Simulation summary

Q: What does HSE06 give for GeSi15 (space group P1)?
A: The calculated band gap is 1.1 eV.

Q: What does r²SCAN+rVV10 give for AuAlTe (space group C2/m) (at 600 K) (remark: metallic, and in good metals electrons carry most of the heat; the lattice part leaves out scattering by electrons, so may be too high)?
A: The lattice thermal conductivity within one 100 nm grain (a) is 1.9 W/(m K), the lattice thermal conductivity within one 100 nm grain (b) is 2.4 W/(m K) and the lattice thermal conductivity within one 100 nm grain (c) is 0.93 W/(m K).

Q: What does r2SCAN give for RhLa2Ge2 (space group C2/m)?
A: The absorption of a small sphere in water (400 to 700 nm) is 16 μm²/μm³ and the absorption of a small sphere in water (700 to 1350 nm) is 6.1 μm²/μm³.

Task: estimate the r2SCAN result for LaAuGa5 (space group P4/mmm).
Answer: resistivity times mean free path along worst axis 22.8 ×10⁻¹⁶ Ω m²

Q: What does r2SCAN give for PtRuSc2 (space group P4/mmm)?
A: The states at Fermi level with spin-orbit coupling is 0.25 per eV per atom and the cohesive energy with spin-orbit coupling is 5.84 eV/atom.

Task: estimate the PET-OMat-S (machine-learned potential) result for Ni2LiP2 (space group I4/mmm) (+4.5% biaxial strain in the (001) plane) (remark: without LO-TO splitting).
Answer: highest zone-center phonon 449 cm-1

Q: What does r²SCAN+U give for ZrFeSr2O6 (space group P4/mmm)?
A: The resistivity times mean free path along worst axis is 131 ×10⁻¹⁶ Ω m² and the spin polarisation of current is 100 %.

Q: What does HSE06 give for CuTlO (space group I-4m2)?
A: The calculated band gap is 1.5 eV.